First-principles data

Q: What does r2SCAN give for Al3 Ge1 Pd3 Pt1 [R3, No. 146]?
A: The E$_{f}$ is -0.82 eV per atom.

Task: estimate the r2SCAN result for IrCo4Ni3 [C2/m].
Answer: E$_{f}$ 0.02 eV per atom

Q: What does r2SCAN+rVV10 shifted to the HSE06 gap give for Fr1 I5 K4 [Immm, No. 71]?
A: The E$_{onset}$ (direct absorption, α = 1/μm) is 4.84 eV, the calculated optical absorption onset relative to E$_{g}$ is 0.03 eV, the E$_{onset}$ (direct absorption, α = 10/μm) is 5.62 eV, the α$_{dir}$(589 nm) is 0.00 per μm and the limiting efficiency of a 0.5-micrometre-thick solar cell based on the direct absorption spectrum is 0.0 %.

Q: What does r2SCAN give for the Ge(111)/Ti$_{5}$Si$_{3}$ interface?
A: The interfacial energy is 0.60 J m-2.

Q: What does r2SCAN+rVV10 give for Fe substituting for V in Ba2VS4 [I4/mmm] (1 in 5)?
A: The electronic DOS in a window of about ±0.4 eV centered on the Fermi energy is 0.348 states/eV per atom, the spin polarization around the Fermi energy is 60.98 %, the total spin moment m$_{s}$ of the cell is 7.879 μB and the maximum spin magnetic moment on a single atom is 3.738 μB.

Task: estimate the r2SCAN+U result for Al1 B2 Fe1 H2 K2 O18 P4 [P1, No. 1].
Answer: E$_{hull}$ 0.0 meV per atom and mass per unit volume 2.96 g/cc

Q: What does r2SCAN+rVV10 give for monoclinic Ta$_{2}$O$_{5}$(100) on top of rhombohedral InGaZnO$_{4}$(11-20)?
A: The ideal work of separation is 1.06 J m-2, the shortest interatomic distance across the interface is 1.98 Å and the interface dipole is 1.21 eV.

Q: What does r2SCAN+DMFT at 600 K with a fixed double counting give for Co6 Fe1 Mn1 [Amm2, No. 38]?
A: The visible light transmittance of a 10 nm metal film (DMFT) is 20 %, the energy gap of the paramagnetic phase in the DMFT optical-response calculation is 0.0 eV, the DMFT optical conductivity integrated up to 0.5 eV, normalized to the band-structure value is 61 %, the α(5000 nm) from DMFT is 39.7 per μm, the R(5000 nm) from DMFT is 89 % and the flat-surface solar absorptivity calculated by DMFT is 29.1 %.